| Formula | Symmetry | System | Functional | Result | expt. |
|---|---|---|---|---|---|
| zinc germanium nitride (ZnGeN<sub>2</sub>) | No. 166 | - | GGA-PBEsol | entropy S at T = 298.15 K 80.32 J/(mol K) | - |
| CdSrO2 | Pmmm | - | a learned potential, harmonic, at constant volume, on a structure that the potential relaxed and DFT didn't | constant-volume heat capacity C<sub>V</sub> at 298 K (MLIP, harmonic approximation) 88.0 J/(mol K) | - |
| Cr | Im-3m | - | GGA-PBEsol | average linear CTE at 300 K 6.327 ppm/°C; mean Gruneisen parameter ⟨γ⟩ (300 K) 1.615; heat capacity at constant pressure (300 K) 22.55 J/(mol K); entropy S at T = 298.15 K 22.11 J/(mol K) | linear thermal expansion coefficient 6.2 10⁻⁶/K (bcc, 293 K), Grüneisen parameter 1.3, heat capacity 23.35 J/(mol K) (A2 (bcc), 298 K), standard entropy 23.8 J/(mol K) (bcc, 298 K) |
| vanadium monoxide (VO) | No. 59 | - | r²SCAN, quasi-harmonic to first order, at constant pressure, with the electrons' part, if any | heat capacity at constant pressure at 300 K (r2SCAN) 39.8 J/(mol K) | VO (Fm-3m): heat capacity 45 J/(mol K) (298 K) |
| KRh<sub>2</sub>P<sub>2</sub> | No. 139 | - | r²SCAN, harmonic, at constant volume | C<sub>V</sub>(298 K) from r2SCAN harmonic phonons 112.5 J/(mol K) | - |
| NaZr<sub>2</sub>N<sub>3</sub> | No. 71 | - | PBEsol, harmonic, at constant volume | harmonic lattice specific heat at 298 K computed with the PBEsol functional 117.0 J/(mol K) | - |
| rock salt scandium arsenide (ScAs) | - | - | GGA-PBEsol | average linear CTE at 300 K 10.38 ppm/°C; mean Gruneisen parameter ⟨γ⟩ (300 K) 1.488; heat capacity at constant pressure (300 K) 47.22 J/(mol K); entropy S at T = 298.15 K 59.38 J/(mol K) | - |
| AlB2-type lutetium diboride (LuB2) | - | - | PBEsol, quasi-harmonic to first order, at constant pressure, with the electrons' part, if any | isobaric heat capacity C<sub>p</sub> at 300 K (PBEsol) 53.7 J/(mol K) | - |
| ScPtSi | No. 62 | - | PET-MAD, by thermodynamic integration | melting temperature from a universal interatomic potential 2063 K; heat of fusion by a universal potential 115.5 kJ/mol; volume change on melting (universal potential) 8.8 % | - |
| Rh<sub>4</sub>IrGe<sub>3</sub> | No. 55 | - | a learned potential, quasi-harmonic to first order, at constant pressure, on a structure that the potential relaxed and DFT didn't | heat capacity at constant pressure at 300 K by a learned potential 190.4 J/(mol K) | - |
| TaAl<sub>2</sub>B<sub>6</sub> | No. 166 | - | PET-OMAD-S (machine-learned potential) | average linear CTE at 300 K 7.640 ppm/°C; mean Gruneisen parameter ⟨γ⟩ (300 K) 1.583; heat capacity at constant pressure (300 K) 145.98 J/(mol K); entropy S at T = 298.15 K 124.47 J/(mol K) | - |
| delafossite cuprous aluminate (CuAlO2) | No. 166 | - | PET-OMAD-S (machine-learned potential) | min. optical phonon freq. at Γ (imag. as negative) 142.6 cm-1; average linear CTE at 300 K 6.822 ppm/°C; in-plane (⊥ c) coefficient of linear thermal expansion at 300 K 10.69 ppm/°C; linear thermal expansion coefficient parallel to the c axis at 300 K -0.920 ppm/°C; mean Gruneisen parameter ⟨γ⟩ (300 K) 1.178; heat capacity at constant pressure (300 K) 71.88 J/(mol K) | linear thermal expansion coefficient 4.1 10⁻⁶/K (delafossite, along c, 298 to 1273 K), linear thermal expansion coefficient 11.2 10⁻⁶/K (delafossite, along a, 298 to 1273 K) |
| ordered Mg<sub>0.5</sub>Cd<sub>0.5</sub>Se | No. 160 | - | GGA-PBEsol | min. optical phonon freq. at Γ (imag. as negative) 42.38 cm-1; average linear CTE at 300 K 4.505 ppm/°C; mean Gruneisen parameter ⟨γ⟩ (300 K) 0.468; heat capacity at constant pressure (300 K) 47.18 J/(mol K); entropy S at T = 298.15 K 75.64 J/(mol K) | - |
| LiMoN<sub>2</sub> | No. 160 | - | PBEsol, quasi-harmonic to first order, at constant pressure, with the electrons' part, if any | isobaric heat capacity C<sub>p</sub> at 300 K (PBEsol) 79.2 J/(mol K) | - |
| ZrSeO<sub>3</sub>F<sub>2</sub> | No. 62 | - | a learned potential, harmonic, on a structure that the potential relaxed and DFT didn't | upper edge divided by lower edge of the lowest-frequency gap in the phonon spectrum computed with a machine-learning force field (1 without a gap) 1.26; zero-point energy from a machine-learned potential 66.4 meV per atom; vibrational entropy at 298 K by a learned potential 152.6 J/(mol K) | - |
| BeZnS<sub>2</sub> | No. 156 | - | GGA-PBEsol | heat capacity at constant pressure (300 K) 82.96 J/(mol K); entropy S at T = 298.15 K 90.08 J/(mol K); mean long-wavelength refractive index 2.386 | - |
| CaCd<sub>2</sub>P<sub>2</sub> | No. 164 | - | GGA-PBEsol | min. optical phonon freq. at Γ (imag. as negative) 76.12 cm-1; average linear CTE at 300 K 14.19 ppm/°C; in-plane (⊥ c) coefficient of linear thermal expansion at 300 K 11.12 ppm/°C; linear thermal expansion coefficient parallel to the c axis at 300 K 20.32 ppm/°C; mean Gruneisen parameter ⟨γ⟩ (300 K) 1.500; heat capacity at constant pressure (300 K) 119.05 J/(mol K) | - |
| copper (Cu) | - | under 6 GPa pressure | PET-OMAD-S (machine-learned potential) | average linear CTE at 300 K 13.88 ppm/°C; mean Gruneisen parameter ⟨γ⟩ (300 K) 2.155; heat capacity at constant pressure (300 K) 23.89 J/(mol K); entropy S at T = 298.15 K 29.99 J/(mol K) | Cu (Fm-3m) at ambient pressure: linear thermal expansion coefficient 17 10⁻⁶/K (annealed), Grüneisen parameter 1.99, heat capacity 24.7 J/(mol K) (273 to 373 K); Cu (native copper, Fm-3m) at ambient pressure: standard entropy 33.15 J/(mol K) (298 K) |
| Na<sub>2</sub>CaZn<sub>3</sub>As<sub>4</sub> | No. 44 | - | PBEsol, quasi-harmonic to first order, at constant pressure, with the electrons' part, if any | isobaric heat capacity C<sub>p</sub> at 300 K (PBEsol) 247 J/(mol K) | - |
| aluminum antimonide (AlSb) | - | - | LDA | average linear CTE at 300 K 3.926 ppm/°C; mean Gruneisen parameter ⟨γ⟩ (300 K) 0.502; heat capacity at constant pressure (300 K) 45.50 J/(mol K); entropy S at T = 298.15 K 65.72 J/(mol K) | linear thermal expansion coefficient 3.7 10⁻⁶/K (zincblende, 300 K), Grüneisen parameter 0.6 (high-temperature value, thermal expansion), heat capacity 11.07 cal/(mol K) (298 K), standard entropy 64.9 J/(mol K) (cubic, 298 K) |
| Cr<sub>2</sub>WO<sub>6</sub> | No. 162 | - | a learned potential, quasi-harmonic to first order, at constant pressure, on a structure that the potential relaxed and DFT didn't | heat capacity at constant pressure at 300 K by a learned potential 161.1 J/(mol K) | - |
| Rh<sub>4</sub>SnB<sub>2</sub> | No. 140 | element: Sn | r²SCAN, harmonic | r2SCAN ratio of the top to the bottom of the first phonon gap (1 if gapless) 1.39; ZPVE (r²SCAN) 48.2 meV per atom; r2SCAN vibrational entropy at 298 K 188.3 J/(mol K); mean vibration frequency of tin atoms with the r²SCAN meta-GGA 166 cm-1; ⟨F⟩_Sn (r²SCAN) 223 N/m; one-dimensional root-mean-square displacement of tin at 0 K from r2SCAN 0.033 Å | - |
| CsCl-type TiRe | - | - | PET-OMAD-S (machine-learned potential) | average linear CTE at 300 K 6.503 ppm/°C; mean Gruneisen parameter ⟨γ⟩ (300 K) 1.657; heat capacity at constant pressure (300 K) 46.38 J/(mol K); entropy S at T = 298.15 K 59.72 J/(mol K) | - |
| ZnTe | R3m | - | PET-OMAD-S (machine-learned potential) | average linear CTE at 300 K 8.011 ppm/°C; mean Gruneisen parameter ⟨γ⟩ (300 K) 0.828; heat capacity at constant pressure (300 K) 48.34 J/(mol K); entropy S at T = 298.15 K 81.84 J/(mol K) | ZnTe (F-43m): heat capacity 11.9 cal/(mol K); ZnTe (cubic, F-43m): linear thermal expansion coefficient 8.19 10⁻⁶/K (283 K); ZnTe (zincblende, F-43m): Grüneisen parameter 0.07 (low-temperature limit, from thermal expansion), standard entropy 18.68 cal/(mol K) (298 K) |